First-principles data

ZnTiF6 [Fm-3m] / DFT (r2SCAN) / magnetic moment: 0.00 μB per atom
SnTe3 [P21/m] / optB86b-vdW / magnetic moment: 0.00 μB per atom
TiTaO4 [F222] / r2SCAN+U (remark: the magnetic order is undecided) / magnetic moment: 0.16 μB per atom
Fr2MnCl4 [I4/mmm] / r2SCAN+U+rVV10 / magnetic moment: 0.00 μB per atom
IrRh5Ni3 [P31m] / hybrid DFT (HSE06) / magnetic moment: 0.33 μB per atom
Mn3N2, thin (101)-oriented layer, around 11 Å in thickness / vdW-DF-C09 (remark: not the ground state) / magnetic moment: 0.95 μB per atom
CoPd [R-3m], under an applied pressure of 3 GPa / DFT (LDA) / magnetic moment: 1.06 μB per atom [lab value: CoPd (Fm-3m) at ambient pressure: saturation moment per atom 1.16 μB (extrapolated to 0 K and infinite field, magnetic induction)]
Ba2GeO3(TeO3) [P212121] / hybrid DFT (HSE06) / magnetic moment: 0.00 μB per atom
HfZrFe10 [Pmmm] / DFT (r2SCAN) / magnetic moment: 1.89 μB per atom
double perovskite LiLa2OsO6 / DFT (r2SCAN) / magnetic moment: 0.00 μB per atom
Y2Zr2O7 pyrochlore / r2SCAN0 / magnetic moment: 0.00 μB per atom
Zn4AlO5 [I-4] / DFT (r2SCAN) / magnetic moment: 0.00 μB per atom
CaFeO2I [C2/m] / r2SCAN+U / magnetic moment: 0.00 μB per atom
SnVS4 [R3m] / rev-vdW-DF2 / magnetic moment: 0.12 μB per atom
BaAu2SiS4 [I222] / hybrid DFT (HSE06) / magnetic moment: 0.00 μB per atom
La5Si3 [I4/mcm] / DFT (r2SCAN) / magnetic moment: 0.12 μB per atom